Simulation summary

VMo (Fd-3m) was studied in PET-OMat-S (machine-learned potential), where its E_form equals -0.1 eV atom⁻¹.
Within DFT-r2SCAN, orthorhombic intermetallic GdNi2Ga (Pnma) is found to have a bulk elastic modulus of 111 GPa.
rhombohedral intermetallic LaY3Au4 (R-3m) was studied in DFT-r2SCAN, where its bare Drude plasma energy equals 4.17 eV, its minimum unscreened ħω_p over polarizations equals 4.10 eV, its lowest plasmon energy equals 12.01 eV, its Q_LSP (−ε′/ε″) at 633 nm equals 0.43, its solar absorptivity of the opaque material equals 38 % and its VLT (10 nm film) equals 41 %.
Within r2SCAN+rVV10, orthorhombic intermetallic Sr3CaBi2 (Ibam) is found to have a distance to the convex hull of 66 meV/atom, a cohesive energy Ec of 3.11 eV atom⁻¹, a density of 5.39 g/cm³ and a formation energy per atom including spin-orbit coupling of -0.900 eV atom⁻¹.
Within DFT-r2SCAN, TiMnCoGe (F-43m) (at 300 K) is found to have a lattice heat conductivity of 33 W m⁻¹ K⁻¹, a lattice thermal conductivity without isotope scattering of 38 W m⁻¹ K⁻¹, a lattice thermal conductivity at a grain size of 100 nm of 23 W m⁻¹ K⁻¹, a phonon thermal diffusivity Dph of 11 mm²/s, a volumetric heat capacity at constant volume of 3.08 MJ/(m³ K) and a heat-capacity-weighted anharmonic linewidth (% of frequency) of 0.22.
CeNiBeP2 (I-4m2) was studied in DFT-r2SCAN, where its nearest-neighbour Be–P distance equals 2.24 Å, its nearest-neighbour Ni–P distance equals 2.24 Å and its nearest-neighbour Ce–P distance equals 3.03 Å.
Within SCAN, K2Na2PbO4 (C2/m) (remark: doubtful: it includes the strain energy of another functional's geometry) is found to have an E_form of -1.4 eV atom⁻¹.
Cs2(OH)At (P21/m) was studied in r2SCAN+rVV10, where its distance to the convex hull equals 23 meV/atom, its density equals 4.71 g/cm³ and its formation energy per atom including spin-orbit coupling equals -1.460 eV atom⁻¹.
monoclinic intermetallic SmFeAl4 (P21/m) was studied in DFT-r2SCAN, where its E_form equals -0.3 eV atom⁻¹.
Within DFT-r2SCAN, tetragonal neodymium cobalt germanide NdCoGe3 (I4mm) is found to have an ε′(633 nm) of 2.8 and an absorptive part ε2 of the complex permittivity for 633 nm light of 28.
Within r2SCAN+rVV10, tetragonal OsOCl3 (P42/mnm) is found to have a highest spin moment in any atom-centred sphere of 0.82 μB and a min E(other magnetic orders) − min E(altermagnetic orders) of -49 meV per magnetic atom.
Holes in rock-salt strontium polonide was studied in r2SCAN + spin-orbit coupling, where its Seebeck coefficient S at room temperature and doping concentration 1e+18 cm⁻³ equals 418 μV/K, its Seebeck coefficient S at room temperature and doping concentration 1e+19 cm⁻³ equals 227 μV/K, its Seebeck coefficient S at room temperature and doping concentration 1e+20 cm⁻³ equals 78 μV/K and its Seebeck coefficient S at room temperature and doping concentration 1e+21 cm⁻³ equals 22 μV/K.